First-principles data

- AlNi2 (space group Pnma, no. 62): r2SCAN interband ε_2 at 3 eV 8.7, interband ε_2 at 5 eV 11